Calculated properties

| compound | symmetry | method | hyperbolic bandwidth [eV] | mean imaginary dielectric constant ε₂ due to interband transitions at wavelengths of 800 to 2500 nm |
|---|---|---|---|---|
| YIrP | P63/mmc | DFT-r2SCAN | 0.12 | 19 |
| Ba$_2$Au$_3$Ga$_4$Bi | P-4m2 | DFT-r2SCAN | 0.00 | 46 |
| Ti$_2$PtIn | P4/mmm | DFT-r2SCAN | 0.00 | 32 |
| Ti$_3$Pd$_{12}$Ag | P4/mmm | DFT-r2SCAN | 0.00 | 32 |